Simulation summary

PBEsol predicts that a substitutional Zr impurity at the Ti site (Zr_{Ti}) in TiAl7 (space group P2/m) (substitution level 1/4) has a substitutional energy of -0.08 eV.
r2SCAN+rVV10 with HSE06 band edges predicts that Pnma InSbS3(001) on P212121 BaSiO3(001) has a valence-band edge of InSbS3 above that of BaSiO3 of 1.25 eV and a conduction-band edge of InSbS3 above that of BaSiO3 of -3.06 eV.
r2SCAN gives a (001)-oriented Au5Ag6Cu surface (space group Immm) (slab thickness = 6.0 Å) an average distance from each atom to its closest neighbor of 2.800 Å, a film thickness (nucleus to nucleus) of 4.057 Å and a minimum nearest-neighbour distance of 2.706 Å.
r2SCAN+U gives Ba6Y2Co4O15 (space group P2/c) a ratio of bulk modulus to shear modulus of 2.06, a speed of sound (longitudinal) of 5.20 km/s, a transverse wave speed cT of 2.82 km/s, an average sound velocity of 3.15 km/s, a TD of 370 K and a minimum phonon thermal conductivity of 0.94 W m⁻¹ K⁻¹.
r2SCAN gives Y2WO6 (space group P212121) a r2SCAN phonon thermal conductivity in the a direction at room temperature from Boltzmann transport theory of 3.39 W m⁻¹ K⁻¹, a b-axis lattice thermal conductivity at room temperature from the Boltzmann transport equation with r2SCAN of 3.31 W m⁻¹ K⁻¹, a lattice contribution to the c-axis thermal conductivity at room temperature from Boltzmann transport theory at the r2SCAN level of 3.34 W m⁻¹ K⁻¹, a MFP below which phonons contribute 50% of κ_lat at room temperature (r²SCAN, BTE) of 48.0 nm, a direction-averaged phonon thermal conductivity of the isotopically pure crystal at room temperature from the Boltzmann transport equation with r2SCAN of 3.36 W m⁻¹ K⁻¹ and a Γ_4ph/Γ_total of heat-carrying phonons at room temperature (r2SCAN, BTE) of 3.5 %.
r2SCAN gives SrMg2Pd2 (space group I4/mmm) a plasma energy ħω_p of 4.75 eV, an rms band velocity at the Fermi level of 6.52 ×10⁵ m/s, a ρλ of 15.6 ×10⁻¹⁶ Ω m², a lowest Drude plasma frequency of 4.49 eV, a largest intraband plasma frequency of 4.88 eV and a resistivity–mean free path product along the best axis of 14.8 ×10⁻¹⁶ Ω m².
r2SCAN gives YCo4Sb2 (space group P4_2/mnm) a per-atom electron population of the occupied Sb(5p) states of 3.8 and a Sb 5p-band center vs. EF (occupied states) of -4.00 eV.
r2SCAN predicts that Sc4AsP2S (space group P2/m) (remark: metallic, and in good metals electrons carry most of the heat) has a ratio of bulk modulus to shear modulus of 1.42, a speed of sound (longitudinal) of 7.14 km/s, a transverse wave speed cT of 4.31 km/s, an average sound velocity of 4.76 km/s, a TD of 532 K and a minimum phonon thermal conductivity of 1.2 W m⁻¹ K⁻¹.
HISS gives an ultrathin sheet of ZrP2O6F2 an E_vac − E_CBM of 2.79 eV.
r2SCAN gives the 193Ir Mössbauer spectrum of K3LiIrO4 (space group C2/c) an isomer shift (IS) at the Ir site relative to Ir metal of 1.87 mm/s.
r2SCAN gives LaCuZnIn (space group F-43m) a CIELAB lightness L* of 82, an a* coordinate in CIELAB color space of 2, a CIE b* of 13 and a chroma (C*ab) of 14.
SevenNet-0 (machine-learned potential) predicts that ordered SnSe0.2Te0.8 (space group R-3m) has a formation energy per atom of -0.35 eV per atom.